Within r²SCAN+rVV10, Ti2O(01-11) on cubic ZnS(110) (remark: this method failed a lab check: work of separation) is found to have a work of separation W_sep of 1.64 J/m^2. Within r2SCAN, BaMnO2Se (Cmcm) is found to have an EFG V_zz (Se) of 42.9 ×10²¹ V/m² and an EFG asymmetry (Se) of 0.02. Within r²SCAN+rVV10, monoclinic Cs2GeOSSe (C2/m) is found to have a m_h* along b of 0.68 m_e, an effective mass of holes at 13° to the c-axis of 3.5 m_e and a hole eff. mass (13° from bc-plane normal) of 9.0 m_e. Within r²SCAN+rVV10, triclinic C26H31NO4 (P1) is found to have an effective mass of electrons of 9.20 m_e. tetragonal Cu2F8Sr (I-4) was studied in r2SCAN, where its 3d orbital population per Cu atom (occupied states) equals 8.8, its mean energy of the filled copper 3d states measured from the valence band edge equals -2.11 eV, its 2p orbital population per F atom (occupied states) equals 5.6 and its mean energy of the filled fluorine 2p states measured from the valence band edge equals -2.09 eV. Antimony substituting for phosphorus (site 2 of 2) in triclinic Al3AsNP (P1) (1 in 8) was studied in PBEsol (remark: doubtful: it includes the strain energy of another functional's geometry), where its substitutional energy equals 2.13 eV. Within r²SCAN+rVV10 with HSE06 band edges, a film of CoSi2(110) on ZnAs2(100) (remark: this method failed a lab check: a barrier's change between two metals on one substrate) is found to have an n-type Schottky barrier of 0.56 eV and a p-type Schottky barrier of 0.32 eV. Within r²SCAN+SOC, conduction-band electrons in monoclinic As2Se3 (C2/m) (remark: The undoped crystal's own electrons and holes change the coefficient by 10 μV/K or more up to 10¹⁹ per cm³ at 900 K, and the second set's often at heavier doping and lower temperature too. Those values hang on the gap, and on giving electrons and holes the same relaxation time. r2SCAN usually makes a gap too narrow. HSE06 gives these bands a gap of 1.03 eV) is found to have a Seebeck coefficient at 900 K and a carrier concentration of 1e+18 cm⁻³ of -316 μV/K, a Seebeck coefficient at 900 K and a carrier concentration of 1e+19 cm⁻³ of -391 μV/K, a Seebeck coefficient at 900 K and a carrier concentration of 1e+20 cm⁻³ of -226 μV/K and a Seebeck coefficient at 900 K and a carrier concentration of 1e+21 cm⁻³ of -98 μV/K. Within HSE06, sulfur substituting for oxygen in La2Hf2O7 glass (mean over sites) (remark: this method missed its lab check; a learned potential made the glass; only 2 of 6 sites gave a value) is found to have an ε_vert(+2→+1) − E_VBM of 4.78 eV and an E_CBM − ε_vert(+2→+1) of 0.63 eV. monoclinic O3SbSm3 (C2/m) was studied in r2SCAN, where its EFG V_zz (Sb) equals 3.72 ×10²¹ V/m², its EFG asymmetry (Sb) equals 0.55, its unsigned quadrupole coupling constant (QCC) of Sb equals 48.9 MHz and its highest-frequency Sb NQR line equals 13.9 MHz. TlCa15ScSi7O32 (Pm) was studied in PBE0, where its mass density equals 3.34 g/cm³. orthorhombic Ag7Ca3Ge4 (Imm2) was studied in r2SCAN, where its heat of formation equals -0.30 eV per atom. monoclinic HMnO3P (P21/c) was studied in r²SCAN+U, where its density-of-states mass of conduction electrons equals 5.9 m_e, its conduction-band effective DOS at room temperature equals 3.6e+20 cm^-3, its E(next same-spin CB) − E(lowest CB) equals 0.04 eV, its hole effective mass m_h* equals 33 m_e, its valence-band density-of-states effective mass equals 14 m_e and its effective density of states in the valence band at room temperature equals 1.4e+21 cm^-3. Within r²SCAN with hybrid band edges, the Sn0.6Hf0.4O1.45N0.36/GaN interface (remark: a learned potential made the glass; this method failed a lab check: barrier for electrons) is found to have a conduction band discontinuity (Sn0.6Hf0.4O1.45N0.36 minus GaN) of -0.119 eV. Cu migration by the interstitial mechanism in 2H-YCuO2 (P63/mmc) (charge: 1, path: the easiest) was studied in r²SCAN on a learned potential's paths, where its E_mig equals 0.34 eV. monoclinic Co3Ir3Mo2 (Pm) was studied in r2SCAN, where its Mo 4d contribution to N(E_F) in states per eV per Mo atom equals 0.47, its Co 3d contribution to N(E_F) in states per eV per Co atom equals 0.55 and its Ir 5d contribution to N(E_F) in states per eV per Ir atom equals 0.41. triclinic F6MgTa (P-1) was studied in r²SCAN shifted to the HSE06 gap, where its calculated absorption onset energy minus bandgap equals 0.08 eV, its direct-transition absorption onset at α = 10 × 10⁴ cm⁻¹ equals 8.68 eV, its linear absorption coefficient (direct transitions, 589 nm) equals 0.00 per μm and its ideal solar cell efficiency for a 0.5 μm thick absorber with direct absorption only equals 3.0 %. tetragonal Al3As2CuS2 (P-4m2) was studied in PBEsol, where its bulk elastic modulus equals 80 GPa. tetragonal CuNbTi (P4/nmm) was studied in r2SCAN, where its cell volume per atom equals 15.5 Å3/atom. Within r²SCAN+D3(BJ), monoclinic CsF5K4 (C2/m) is found to have an average high-frequency dielectric constant of 2.030 and a directionally averaged long-wavelength refractive index of 1.425. Mg5Ga2As6 (Pbam) was studied in HSE06, where its calculated minimum direct band gap equals 0.15 eV, its calculated band gap in the presence of spin-orbit coupling equals 0.10 eV and its calculated SOC-corrected minimum direct gap equals 0.16 eV. trigonal Ba3MnO9Ti2 (P-3m1) was studied in r²SCAN+U, where its density-of-states mass of conduction electrons equals 2.4 m_e, its conduction-band effective DOS at room temperature equals 9.5e+19 cm^-3, its E(next same-spin CB) − E(lowest CB) equals 0.00 eV, its hole effective mass m_h* equals 2.1 m_e, its valence-band density-of-states effective mass equals 6.3 m_e and its effective density of states in the valence band at room temperature equals 3.9e+20 cm^-3. Within r²SCAN+rVV10, LiTl3Pu2S6 (C2/m) is found to have an electron effective mass along a direction 9° from [100] of 3.9 m_e and an electron effective mass m_e* at 9° from the (001) normal of 41 m_e. Conduction-band electrons in monoclinic B2O6U (C2/c) was studied in r²SCAN+SOC (remark: The electrons are so heavy that they may hop rather than move in bands, which the calculation assumes), where its maximum power factor per unit relaxation time (PF/τ) at room temperature equals 1.4 ×10¹⁰ W/(m K² s), its maximum power factor per unit relaxation time (PF/τ) at 600 K equals 1.5 ×10¹⁰ W/(m K² s) and its maximum power factor per unit relaxation time (PF/τ) at 900 K equals 1.4 ×10¹⁰ W/(m K² s). Within r2SCAN, hexagonal CGaSc2 (P63/mmc) is found to have a bulk elastic modulus of 93 GPa. Within optB88-vdW, orthorhombic F7InLuY (Amm2) is found to have a directionally averaged hole effective mass (harmonic mean) of 3.938 m_e. Co2Si(101) on HfSe3(001) was studied in r²SCAN+rVV10 (remark: this method failed a lab check: work of separation), where its work of separation W_sep equals 1.63 J/m^2. The (100) surface of cubic Ba4Bi3 (I-43d) (outermost layer a half layer of Bi, subsurface 2 Ba) was studied in r²SCAN+rVV10, where its shift of the outer Bi atoms toward the vacuum, relative to the slab midplane equals -1.48 Å. The (10-10) surface of hexagonal Os3Ru (P63/mmc) was studied in r2SCAN, where its surface formation energy equals 3.54 J/m^2. Within r²SCAN+SOC, W2CoIr5 (Amm2) is found to have an orbital contribution to the Co magnetic moment with spins oriented along the a axis of 0.069 μB. tetragonal BNiRu2Y (P4/mmm) was studied in r2SCAN, where its nearest-neighbour bond length d(Ni–B) equals 1.98 Å, its nearest-neighbour bond length d(Ru–B) equals 2.10 Å and its nearest-neighbour bond length d(Y–Ru) equals 2.88 Å. Within r2SCAN, tetragonal Ir4NbZn3 (P4/mmm) is found to have a cell volume per atom of 14.2 Å3/atom.